According to r2SCAN+rVV10, R-3m PtCoO2(0001) on P3221 SiO2(10-11), fit 2 has a shortest nearest-neighbor distance across the interface of 1.98 angstrom. According to r2SCAN+rVV10, a film of hexagonal NbAu2(10-10) on orthorhombic AlInN2(010) [wurtzite (10-10)] has a shortest nearest-neighbor distance across the interface of 1.96 angstrom and an interface dipole potential of 0.18 eV. At the r2SCAN+rVV10 level, a film of hexagonal PtSn(10-10) on cubic NdPdBi(110) shows a shortest nearest-neighbor distance across the interface of 2.65 angstrom and an interface dipole potential of 0.96 eV. According to r2SCAN+rVV10, a film of rhombohedral PtTe(0001) on tetragonal SrO2(001) has a shortest nearest-neighbor distance across the interface of 1.86 angstrom and an interface dipole potential of -0.28 eV. According to r2SCAN+rVV10, a film of hexagonal Mg(0001) on orthorhombic Sb2S3(100) has a shortest nearest-neighbor distance across the interface of 2.35 angstrom and an interface dipole potential of -0.63 eV. At the r2SCAN+rVV10 level, a film of tetragonal TaNi2(110) on rhombohedral Ga2O3(0001) shows a shortest nearest-neighbor distance across the interface of 1.96 angstrom and an interface dipole potential of 0.909 eV. According to r2SCAN+rVV10, a film of orthorhombic Ni3B(010) on rhombohedral Sb2Te3(0001) has a shortest nearest-neighbor distance across the interface of 2.45 angstrom and an interface dipole potential of 0.532 eV. According to r2SCAN+rVV10, a film of cubic Au(100) on tetragonal Sr3Ti2O7(001) has a shortest nearest-neighbor distance across the interface of 2.36 angstrom and an interface dipole potential of 2.14 eV. According to r2SCAN+rVV10, a film of cubic Pd(111) on rhombohedral InSe(0001) has a shortest nearest-neighbor distance across the interface of 2.44 angstrom and an interface dipole potential of 0.640 eV. According to r2SCAN+rVV10, a film of cubic NdCd(100) on hexagonal ZnO(11-20) has a shortest nearest-neighbor distance across the interface of 2.21 angstrom and an interface dipole potential of -1.77 eV. At the r2SCAN+rVV10 level, a film of cubic Rh(111) on rhombohedral CsICl2(01-12), coincidence cell 2 shows a shortest nearest-neighbor distance across the interface of 2.34 angstrom and an interface dipole potential of -0.387 eV. According to r2SCAN+rVV10, Fm-3m VH2(111) on P-3m1 HfS2(0001) has a shortest nearest-neighbor distance across the interface of 2.35 angstrom and an interface dipole potential of -0.70 eV. At the r2SCAN+rVV10 level, a film of monoclinic Co2Al9(001) on cubic AlP(100) shows a shortest nearest-neighbor distance across the interface of 2.23 angstrom and an interface dipole potential of -1.79 eV. According to r2SCAN+rVV10, I4/mmm Pt2Si(100) on P-62m SrAs(10-10) has a shortest nearest-neighbor distance across the interface of 2.46 angstrom and an interface dipole potential of 2.61 eV. According to r2SCAN+rVV10, I41md NbAs(001) on P4mm BaTiO3(100) has a shortest nearest-neighbor distance across the interface of 2.11 angstrom. At the r2SCAN+rVV10 level, a film of rhombohedral MoB2(10-11) on cubic GaSb(110) shows a shortest nearest-neighbor distance across the interface of 2.13 angstrom and an interface dipole potential of 0.208 eV. According to r2SCAN+rVV10, a film of TaN(10-10) (P-6m2) on hexagonal SrAs(10-10) has a shortest nearest-neighbor distance across the interface of 1.98 angstrom and an interface dipole potential of 2.60 eV. According to r2SCAN+rVV10, a film of cubic PrH2(110) on tetragonal AuI(001) has a shortest nearest-neighbor distance across the interface of 2.92 angstrom and an interface dipole potential of -3.19 eV. According to r2SCAN+rVV10, a film of cubic Ni3Si(110) on rhombohedral CuAlO2(01-12) has a shortest nearest-neighbor distance across the interface of 2.02 angstrom and an interface dipole potential of 0.65 eV. At the r2SCAN+rVV10 level, a film of hexagonal SrIn2P2(0001) on SiO2(110) (I-42d) shows a shortest nearest-neighbor distance across the interface of 2.06 angstrom. According to r2SCAN+rVV10, P-43m Cu3VSe4(100) on F-43m BN(100) has a shortest nearest-neighbor distance across the interface of 2.04 angstrom. According to r2SCAN+rVV10, a film of cubic ScPd3(111) on rhombohedral TeO3(0001) has a shortest nearest-neighbor distance across the interface of 1.96 angstrom and an interface dipole potential of -3.80 eV. According to r2SCAN+rVV10, a film of hexagonal YCo5(0001) on SiO2(101) (I-42d) has a shortest nearest-neighbor distance across the interface of 1.98 angstrom. According to r2SCAN+rVV10, a film of rhombohedral NiS(10-11) on orthorhombic Ta3N5(110) has a shortest nearest-neighbor distance across the interface of 1.70 angstrom and an interface dipole potential of 0.984 eV.